Task: estimate the r2SCAN+D3(BJ) result for Bi2Te3-type In2Te3 (+1.5% uniaxial strain along [11-20]).
Answer: lowest optical phonon frequency at Γ (imaginary shown as negative) -44.18 cm-1

Q: What does r2SCAN+rVV10 give for BaAgPuTe3 [Cmcm]?
A: The hole effective mass along [001] is 0.46 m_e, the hole effective mass along the a axis is 0.58 m_e and the hole effective mass along the b axis is 1.1 m_e.

Task: estimate the HSE06 result for Ga-site Mg (Mg_Ga) in ordered GaSb0.25As0.75 [P-43m, no. 215].
Answer: transition level ε(-1/0) measured from the VBM 0.03 eV and transition level ε(-1/0) measured down from the CBM 0.81 eV

Q: What does r²SCAN give for MgInGaO4 [R3m, no. 160]?
A: The r2SCAN electronic dielectric constant is 3.67.